We ran r2SCAN meta-GGA on the (100) surface of Heusler Co2FeGe (top layer half a layer of FeGe, then 2 Co) and found that its surface energy is 2.50 J m⁻².